DFT results

O2S3Sc2Sr2 (C2/m, No. 12) was studied in MACE-MPA-0+D3(BJ) (machine-learned potential), where its unit-cell volume equals 342.6 Å³ and its number of atoms in the cell equals 18.

D019 Co3Mo was studied in EAM (force field), where its unit cell volume equals 97.70 Å³, its number of atoms in the cell equals 8 and its volume per atom equals 12.21 Å³.

Ni3Sr (R-3m, No. 166) was studied in DFT-PBEsol, where its unit cell volume (hexagonal axes, 12 atoms) equals 211.0 Å³.

CuInSSe (C2/m, No. 12) was studied in DFT-PBEsol, where its cell volume (16 atoms) equals 341.2 Å³.

Within PET-OMat-S (machine-learned potential), Br2N2NbTi (P-6m2, No. 187) (remark: doubtful: it relaxed to a cell whose proportions differ from the given one's by over 8%) is found to have a volume of the conventional unit cell of 118.7 Å³ and a number of formula units Z of 1.

Within r2SCAN+rVV10, Sn2Si3 (R-3m) is found to have a unit-cell volume (hexagonal axes) of 765.1 Å³ and a number of formula units Z of 6.

Li2PtH4 (I4/mmm) was studied in MACE-MPA-0+D3(BJ) (machine-learned potential), where its cell volume (Z = 2) equals 129.3 Å³.

Within rVV10, GaNb4S8 (F-43m) is found to have a unit cell volume (Z = 4) of 1034 Å³ and a volume per atom of 19.89 Å³.

Al5P2AsBi2 (C2) was studied in PBE0, where its unit cell volume equals 497.8 Å³ and its number of formula units Z equals 2.

PtY3Zn2 (P4/mmm, No. 123) was studied in DFT-r2SCAN, where its volume of the unit cell (6 atoms) equals 132.3 Å³.

Within r2SCAN+rVV10, Mg3CdTe4 (P-43m) is found to have a volume of the conventional unit cell (8 atoms) of 269.4 Å³ and a volume per atom of 33.67 Å³.

BiN2O8Tl (Pba2, No. 32) was studied in r2SCAN+rVV10, where its cell volume equals 284.4 Å³ and its number of atoms in the cell equals 24.